r2SCAN+rVV10 predicts that amorphous Si86Zr14 oxynitride with 56% N (remark: a learned potential made the glass) has a phonon entropy at 300 K of 1.49 k_B per atom and an energy of zero-point motion of 103 meV per atom.
PET-OMAD-S (machine-learned potential) gives GeSi7 [Pmm2] a lowest q = 0 optical phonon frequency ν_opt (minus sign if imaginary) of 100.0 cm⁻¹, an average linear CTE at 300 K of 2.367 ppm/°C, an average Grüneisen parameter at 300 K of 0.362, a heat capacity at constant pressure (300 K) of 163.92 J/(mol K) and a third-law entropy at 298.15 K of 173.20 J/(mol K).
DFT (r2SCAN) gives LaYSc2S4 [P2/m] a distance to the convex hull of 51 meV per atom, an E_coh of 5.68 eV/atom, a DOS at the Fermi level of 0.50 per eV per atom, a Sommerfeld constant without mass enhancement of 9.36 mJ/(mol K²) and a crystal density of 4.54 g/cm^3.
DFT (r2SCAN) gives Y2MgPt4Si3 [P-4m2, no. 115] a distance to the convex hull of 31 meV per atom, an E_coh of 5.79 eV/atom, a DOS at the Fermi level of 0.43 per eV per atom, a Sommerfeld constant without mass enhancement of 10.2 mJ/(mol K²), a crystal density of 10.01 g/cm^3 and a formation energy per atom including spin-orbit coupling of -1.110 eV/atom.
DFT (r2SCAN) predicts that Rb4PbPa3O12 [Im-3m, no. 229] has a distance to the convex hull of 52 meV per atom, an E_coh of 5.71 eV/atom, a DOS at the Fermi level of 0.51 per eV per atom, a Sommerfeld constant without mass enhancement of 24.0 mJ/(mol K²), a crystal density of 7.21 g/cm^3 and a formation energy per atom including spin-orbit coupling of -2.776 eV/atom.
DFT (r2SCAN) predicts that La3HfP5 [P63/mcm, no. 193] has a distance to the convex hull of 95 meV per atom, an E_coh of 5.36 eV/atom, a DOS at the Fermi level of 0.24 per eV per atom, a Sommerfeld constant without mass enhancement of 5.04 mJ/(mol K²), a crystal density of 6.19 g/cm^3 and a formation energy per atom including spin-orbit coupling of -1.460 eV/atom.
DFT (r2SCAN) predicts that La2MgPd4Al3 [P-4m2, no. 115] has a distance to the convex hull of 22 meV per atom, an E_coh of 4.50 eV/atom, a DOS at the Fermi level of 0.68 per eV per atom, a Sommerfeld constant without mass enhancement of 16.1 mJ/(mol K²) and a crystal density of 6.66 g/cm^3.
r2SCAN, harmonic, at constant volume gives Li4Ca3O5 [R-3m] a constant-volume heat capacity at 298 K (r2SCAN, harmonic approximation) of 232 J/(mol K).
r2SCAN+U predicts that FeGaTeO6 [P-31c] has a vibrational entropy S_vib at T = 50 K of 5.4 J/(mol K), a vibrational entropy S_vib at T = 100 K of 27.0 J/(mol K), a vibrational entropy S_vib at T = 200 K of 87.3 J/(mol K), a vibrational entropy S_vib at T = 298 K of 144.0 J/(mol K), a vibrational entropy S_vib at T = 600 K of 275.4 J/(mol K) and a vibrational entropy S_vib at T = 1000 K of 383.4 J/(mol K).
DFT (r2SCAN) gives MoRu6Ga5 [Immm, no. 71] a distance to the convex hull of 0.0 meV per atom, an E_coh of 5.15 eV/atom, a DOS at the Fermi level of 0.30 per eV per atom, a Sommerfeld constant without mass enhancement of 8.5 mJ/(mol K²) and a crystal density of 10.63 g/cm^3.
r2SCAN+rVV10 predicts that Pd2SnTe3 [P-3m1] has a distance to the convex hull of 53 meV per atom, an E_coh of 3.67 eV/atom, a DOS at the Fermi level of 0.57 per eV per atom, a Sommerfeld constant without mass enhancement of 8.10 mJ/(mol K²), a crystal density of 8.15 g/cm^3 and a formation energy per atom including spin-orbit coupling of -0.348 eV/atom.
PBEsol+DMFT gives TiZrTa2Ge2 [I4mm, no. 107] a coefficient of the T-linear term in the electronic heat capacity of 7.488 mJ/(mol K²).
r2SCAN, harmonic, at constant volume gives ThCu2As2 [Pnma, no. 62] a constant-volume heat capacity at 298 K (r2SCAN, harmonic approximation) of 119.0 J/(mol K).
DFT (r2SCAN) gives AgNi5Te8 [F-43m] a distance to the convex hull of 38 meV per atom, an E_coh of 3.33 eV/atom, a DOS at the Fermi level of 0.62 per eV per atom, a Sommerfeld constant without mass enhancement of 20.4 mJ/(mol K²), a crystal density of 7.35 g/cm^3 and a formation energy per atom including spin-orbit coupling of -0.168 eV/atom.
r2SCAN+rVV10 gives RbHgI6 [C2/m, no. 12] a distance to the convex hull of 101 meV per atom, an E_coh of 1.76 eV/atom, a DOS at the Fermi level of 0.11 per eV per atom, a Sommerfeld constant without mass enhancement of 2.00 mJ/(mol K²), a crystal density of 4.69 g/cm^3 and a formation energy per atom including spin-orbit coupling of -0.472 eV/atom.
DFT (r2SCAN) predicts that Y5Ir2Au [I4/mcm, no. 140] has a distance to the convex hull of 2 meV per atom, an E_coh of 5.60 eV/atom, a DOS at the Fermi level of 0.61 per eV per atom, a Sommerfeld constant without mass enhancement of 11.52 mJ/(mol K²), a crystal density of 8.71 g/cm^3 and a formation energy per atom including spin-orbit coupling of -0.812 eV/atom.